Within r2SCAN, GdNi2Cd (Pmma) is found to have a cell volume V (Z = 2) of 141.0 Å³ and a volume per atom of 17.62 Å³.
Within PBEsol, FeH3Y (Cmcm) is found to have a unit cell volume of 178.8 Å³ and a number of atoms in the cell of 20.
ClCoO6Rb (P312) was studied in PBEsol, where its unit cell volume (Z = 1) equals 119.6 Å³.
BrClLi6O2 (P4/mmm) was studied in LDA, where its unit-cell volume equals 111.4 Å³ and its number of formula units Z equals 1.
InS (P63/mmc) was studied in r²SCAN+D3(BJ), where its unit cell volume (8 atoms) equals 211.7 Å³ and its volume per atom equals 26.46 Å³.
B3InN4 (Imm2) was studied in PBE+D3(BJ), where its unit cell volume (Z = 2) equals 182.5 Å³ and its volume per atom equals 11.41 Å³.
Within BLYP, AsNY2 (P3m1) is found to have a unit cell volume of 103.6 Å³ and a number of formula units Z of 1.
Within AM05, AuPd2 (I4/mmm) is found to have a cell volume V (Z = 2) of 91.56 Å³ and a volume per atom of 15.26 Å³.
IMoSe4 (P-1) was studied in r²SCAN+rVV10, where its conventional cell volume (12 atoms) equals 330.6 Å³ and its volume per atom equals 27.55 Å³.
Ga2La3Zn (P-3m1) was studied in r2SCAN, where its cell volume equals 321.8 Å³ and its number of formula units Z equals 2.
Within LDA, VPd5Zn (P4/mmm) is found to have a unit cell volume (Z = 1) of 101.4 Å³ and a volume per atom of 14.49 Å³.
AlCo6Zn (P4/mmm) was studied in r2SCAN, where its cell volume V equals 90.80 Å³ and its number of formula units Z equals 1.
Within PET-OMAD-S+D3(BJ) (machine-learned potential), MgO6Sn5 (P4mm) is found to have a unit-cell volume (Z = 1) of 190.9 Å³ and a volume per atom of 15.91 Å³.
Ag2AlMnS4 (C2) was studied in r2SCAN, where its unit-cell volume (Z = 2) equals 343.6 Å³ and its volume per atom equals 21.47 Å³.
Within PET-OMat-S (machine-learned potential), Hf2IrPdSi2 (Pmn21) is found to have a unit cell volume of 193.0 Å³ and a number of atoms in the cell of 12.
BiPZr2 (R3m) was studied in r2SCAN, where its unit-cell volume (hexagonal axes) equals 264.2 Å³ and its number of atoms in the cell equals 12.
Within SevenNet-l3i5 (machine-learned potential), AcClS (F-43m) is found to have a cell volume V (12 atoms) of 359.5 Å³.
GaO3Sc (I4/mcm) was studied in r2SCAN, where its unit cell volume equals 236.9 Å³ and its number of atoms in the cell equals 20.
Mo4Ta3W2 (P-3m1) was studied in HSE06, where its unit cell volume equals 145.9 Å³ and its number of formula units Z equals 1.
Within r2SCAN, MnCoAl12 (Amm2) is found to have a unit cell volume (Z = 2) of 415.2 Å³ and a volume per atom of 14.83 Å³.
Within r2SCAN, MgSe4SnZn2 (I-42m) is found to have a volume of the conventional unit cell (16 atoms) of 431.0 Å³.
Ag2O (argentous oxide) (R-3m) was studied in r2SCAN, where its unit cell volume (hexagonal axes) equals 256.8 Å³ and its number of atoms in the cell equals 18.
Within r2SCAN, Pt3Sr3Zn8 (Immm) is found to have a unit cell volume (28 atoms) of 576.2 Å³.
F10MgV2Zn (C2) was studied in r2SCAN, where its unit-cell volume equals 345.8 Å³ and its number of formula units Z equals 2.